Cr2Co3Ir3 (P-6m2) by r²SCAN => magnitude of the Co spin magnetic moment with spin-orbit coupling 1.92 μ_B, magnitude of the Ir spin magnetic moment with spin-orbit coupling 0.51 μ_B, net spin magnetic moment including spin–orbit interaction 1.41 μB per formula unit
LiBO4H4 (Pbca) by r²SCAN => H 1s orbital occupancy per atom 0.4, centroid of the occupied H 1s PDOS (E_VBM = 0) -5.85 eV, B 2p orbital occupancy per atom 1.1, centroid of the occupied B 2p PDOS (E_VBM = 0) -5.21 eV, O 2p orbital occupancy per atom 5.0, centroid of the occupied O 2p PDOS (E_VBM = 0) -2.89 eV
hexagonal InGdO3 by HSE06, on the structure from r2SCAN, of the electrons alone, at long wavelengths => HSE06 birefringence 0.019, n_HSE06 1.976
Lu3Ge4 (Cmcm) by r²SCAN => average Bader volume of Lu 15.6 Å^3, average Bader volume of Ge 24.4 Å^3